DFT results

formula; symmetry; theory; unit cell volume [Å³]; number of formula units Z; volume per atom [Å³]
dizirconium trioxide; Pnma, orthorhombic; r2SCAN+rVV10; 221.6; 4; 11.08